| Crystal | Space group | Functional | Remark | Ratio of bulk modulus to shear modulus | P-wave velocity VP [km/s] | Shear-wave speed cs [km/s] | Average sound speed v_avg [km/s] | Debye temperature (ΘD) [K] | Amorphous limit of the lattice thermal conductivity [W m⁻¹ K⁻¹] |
|---|---|---|---|---|---|---|---|---|---|
| SrPt2Ga | R-3m | DFT (r2SCAN) | metallic, and in good metals electrons carry most of the heat | 2.29 | 4.01 | 2.11 | 2.36 | 262 | 0.64 |